Formula; Space group; System; Method; Result
Ca2RuIrGaSi; Pmm2; +4.5% shear strain between [010] and [100]; DFT (r2SCAN); lowest q = 0 optical phonon frequency ν_opt (minus sign if imaginary) 127.1 cm⁻¹
BaBiSbO₆; P312, trigonal; -; DFT (PBEsol); "lowest q = 0 optical phonon frequency ν_opt (minus sign if imaginary) 87.42 cm⁻¹; mean electronic dielectric constant ε∞ 4.000; directionally averaged long-wavelength refractive index 2.000; optical anisotropy Δn (ne − no) -0.262"
TaW₂Mo; Immm, orthorhombic; -; PET-OMAD-S (machine-learned potential); lowest q = 0 optical phonon frequency ν_opt (minus sign if imaginary) 144.1 cm⁻¹
Mg₂HfPt₃; P4/mmm, tetragonal; -; DFT (PBEsol); lowest q = 0 optical phonon frequency ν_opt (minus sign if imaginary) 74.25 cm⁻¹
SbP₃O₄F₄; P1, triclinic; fixed AsP₃O₄F₄ cell; rVV10; lowest q = 0 optical phonon frequency ν_opt (minus sign if imaginary) 53.12 cm⁻¹
PtGaF6; C2/m; -; rVV10; lowest q = 0 optical phonon frequency ν_opt (minus sign if imaginary) 66.41 cm⁻¹
Ca4Cd2SbAsBi2; Cm; on the lattice of Ca4Zn2SbAsBi2; DFT (PBEsol); lowest q = 0 optical phonon frequency ν_opt (minus sign if imaginary) 38.59 cm⁻¹
Ga₂NAs; P3m1, trigonal; +1.5% (112̄0) biaxial strain, out-of-plane dimension fixed; DFT (PBEsol); lowest q = 0 optical phonon frequency ν_opt (minus sign if imaginary) 49.25 cm⁻¹
MgAgZn₂; P4/mmm, tetragonal; -; DFT (PBEsol); lowest q = 0 optical phonon frequency ν_opt (minus sign if imaginary) 101.6 cm⁻¹
Sr2Pb; Fm-3m; -; DFT (r2SCAN); "lowest q = 0 optical phonon frequency ν_opt (minus sign if imaginary) 90.55 cm⁻¹; isotropic average of the lattice thermal conductivity tensor at 300 K 2.900 W/mK; lattice thermal conductivity (κxx + κyy + κzz)/3 at 300 K with one isotope per element 2.908 W/mK"
LiAgPb2I6; R3; at 2 GPa; DFT (r2SCAN); "lowest q = 0 optical phonon frequency ν_opt (minus sign if imaginary) 34.16 cm⁻¹; mean electronic dielectric constant ε∞ 5.872; directionally averaged long-wavelength refractive index 2.423"
Hf₂MoAg; P4/mmm, tetragonal; -; PET-MAD-S 1.6 (machine-learned potential); lowest q = 0 optical phonon frequency ν_opt (minus sign if imaginary) 81.47 cm⁻¹